Calculated properties

tetragonal Y2Ni3CuGa4 (space group P-4m2) by r2SCAN → ΔE_hull 27 meV atom⁻¹, E_coh 4.31 eV atom⁻¹, electronic DOS g(EF) 0.63 per eV per atom, bare Sommerfeld coefficient 14.8 mJ/(mol K²), density ρ 7.14 g/cc
monoclinic AgGaAl4 (space group P2/c) by r2SCAN → ΔE_hull 104 meV atom⁻¹, E_coh 3.26 eV atom⁻¹, electronic DOS g(EF) 0.34 per eV per atom, bare Sommerfeld coefficient 4.86 mJ/(mol K²), density ρ 4.74 g/cc
orthorhombic ThFe2Al10 (space group Cmcm) by r2SCAN → ΔE_hull 0.0 meV atom⁻¹, E_coh 4.23 eV atom⁻¹, electronic DOS g(EF) 0.21 per eV per atom, bare Sommerfeld coefficient 6.4 mJ/(mol K²), density ρ 4.99 g/cc, formation enthalpy with spin-orbit coupling -0.294 eV atom⁻¹
orthorhombic La2Cu2Zn (space group Cmmm) by r2SCAN → ΔE_hull 21 meV atom⁻¹, E_coh 3.65 eV atom⁻¹, electronic DOS g(EF) 0.75 per eV per atom, bare Sommerfeld coefficient 8.90 mJ/(mol K²), density ρ 6.84 g/cc